DFT results

Calculations on rhombohedral Fe3In2 (#166) with SCAN yield a net moment of 7.28 μB/formula unit.

With r2SCAN+rVV10, we obtain for trigonal CsLuHf2O6 (#162) a magnetic moment of 0.00 μB per formula unit.

Calculations on hexagonal NiH3AsO6 (#173) with r2SCAN+rVV10 yield a net magnetic moment of 0.00 μB per formula unit.

Calculations on Bi3O3(OH)Cl2 (P1) with DFT-r2SCAN yield a magnetic moment per formula unit of 0.00 μB.

Calculations on Ti9Cd2Tl2Al2C5 (P3m1) with r2SCAN+rVV10 yield a total spin moment of 0.00 μB/formula unit.

Calculations on monoclinic Al(OH)F2·H2O (#8) with r2SCAN+rVV10 yield a net moment per formula unit of 0.00 μB.

With DFT-PBEsol, we obtain for BaMn2Bi2 (I4/mmm) a total spin moment of 0.00 μB/formula unit.

Calculations on tetragonal CaY2S4 (#119) with r2SCAN+rVV10 yield a total magnetic moment of 0.00 μB/formula unit.

Calculations on monoclinic SrLaO (#12) with r2SCAN+rVV10 (remark: the magnetic order is undecided) yield a magnetic moment of 0.00 μB/formula unit.

Calculations on tetragonal BiGa2Te4 (#87) with r2SCAN+rVV10 yield a magnetic moment per formula unit of 0.00 μB.

Calculations on PaNi5 (F-43m) with DFT-r2SCAN yield a net moment of 0.89 μB per formula unit.

With r2SCAN+rVV10, we obtain for triclinic Pb2Te5 (#1) a total magnetic moment of 0.00 μB/formula unit.

With vdW-DF-cx, we obtain for InAsS3 (Cmc21) a net moment per formula unit of 0.00 μB.

With optB88-vdW+SOC, we obtain for Co3PdNi2 (P2/m) (remark: another spin order may be lower) a magnetic moment of 6.74 μB/formula unit.

With DFT-r2SCAN, we obtain for monoclinic CaAlSiN3 (CASN) (#9) a magnetic moment of 0.00 μB per formula unit.

With DFT-r2SCAN, we obtain for Ac2MgIrO6 (P21/c) a net moment per formula unit of 1.0 μB.

With r2SCAN+rVV10, we obtain for triclinic ZrMoO4 (#2) a magnetic moment of 0.00 μB per formula unit.

Calculations on monoclinic ZrSeS2 (#11) with r2SCAN+rVV10 yield a magnetic moment per formula unit of 0.00 μB.

Calculations on cubic Co2Si (dicobalt silicide) (#225) with DFT-r2SCAN (remark: the magnetic order is undecided) yield a total magnetic moment of 0.00 μB/formula unit.

With DFT-HSE06, we obtain for trigonal CuMg3AlS5 (#156) a total spin moment of 0.00 μB/formula unit.

With DFT-r2SCAN, we obtain for Ni9H (I-4m2) a magnetic moment of 6.18 μB/formula unit.

Calculations on orthorhombic Mg2VO3 (#71) with DFT-PBEsol yield a net moment of 0.00 μB per formula unit.

With BEEF-vdW, we obtain for TaNb2CrN4 (R3m) (remark: another spin order may be lower) a magnetic moment of 2.33 μB/formula unit.

With r2SCANh, we obtain for RaCa7W7MoO32 (P1) a magnetic moment per formula unit of 0.00 μB.